Task: estimate the PBEsol+DMFT result for IrRuSc2 (P4/mmm).
Answer: γ 4.364 mJ/(mol K²)

Q: What does PBEsol+DMFT give for TiW2Al6 (C222)?
A: The γ is 18.963 mJ/(mol K²).